Simulation summary

At the r²SCAN level, V5CrAl2 (I4/mmm) shows an energy above hull (E_hull) of 99 meV/atom, a cohesion energy of 4.41 eV/atom, a DOS at the Fermi level of 0.58 per eV per atom, a band-structure Sommerfeld coefficient γ_band of 10.96 mJ/(mol K²) and a volumetric mass density of 5.50 g/cc.
At the r2SCAN+rVV10 level, Ag2Cl7Re (C2/c) shows an energy above hull (E_hull) of 61 meV/atom, a cohesion energy of 3.08 eV/atom, a DOS at the Fermi level of 0.30 per eV per atom, a band-structure Sommerfeld coefficient γ_band of 7.0 mJ/(mol K²), a volumetric mass density of 4.19 g/cc and a formation energy E_f calculated with spin–orbit coupling (SOC) of -0.725 eV/atom.
According to r²SCAN, Co2Sc2Ti3 (C2/m) has an energy above hull (E_hull) of 100 meV/atom, a cohesion energy of 4.64 eV/atom, a DOS at the Fermi level of 0.86 per eV per atom, a band-structure Sommerfeld coefficient γ_band of 14.21 mJ/(mol K²) and a volumetric mass density of 4.93 g/cc.
According to r²SCAN, Rh9TiW2 (P4/mmm) has an energy above hull (E_hull) of 5 meV/atom, a cohesion energy of 6.21 eV/atom, a DOS at the Fermi level of 0.49 per eV per atom, a band-structure Sommerfeld coefficient γ_band of 13.8 mJ/(mol K²), a volumetric mass density of 13.22 g/cc and a formation energy E_f calculated with spin–orbit coupling (SOC) of -0.406 eV/atom.
At the r²SCAN level, Mn4NbPt (F-43m) shows an energy above hull (E_hull) of 201 meV/atom, a cohesion energy of 4.30 eV/atom, a DOS at the Fermi level of 0.84 per eV per atom, a band-structure Sommerfeld coefficient γ_band of 11.94 mJ/(mol K²), a volumetric mass density of 10.1 g/cc and a formation energy E_f calculated with spin–orbit coupling (SOC) of -0.130 eV/atom.
At the r2SCAN+rVV10 level, GeHg2Se (Pmn2_1) shows an energy above hull (E_hull) of 42 meV/atom, a cohesion energy of 2.15 eV/atom, a DOS at the Fermi level of 0.15 per eV per atom, a band-structure Sommerfeld coefficient γ_band of 1.36 mJ/(mol K²), a volumetric mass density of 9.22 g/cc and a formation energy E_f calculated with spin–orbit coupling (SOC) of -0.084 eV/atom.
At the r²SCAN level, Pd5SiY3 (Imma) shows an energy above hull (E_hull) of 0.0 meV/atom, a cohesion energy of 5.15 eV/atom, a DOS at the Fermi level of 0.43 per eV per atom, a band-structure Sommerfeld coefficient γ_band of 9.09 mJ/(mol K²) and a volumetric mass density of 8.03 g/cc.
According to r²SCAN, Sr2Ir2Zn3 (C2/m) has an energy above hull (E_hull) of 9 meV/atom, a cohesion energy of 3.55 eV/atom, a DOS at the Fermi level of 0.44 per eV per atom, a band-structure Sommerfeld coefficient γ_band of 7.21 mJ/(mol K²), a volumetric mass density of 8.45 g/cc and a formation energy E_f calculated with spin–orbit coupling (SOC) of -0.352 eV/atom.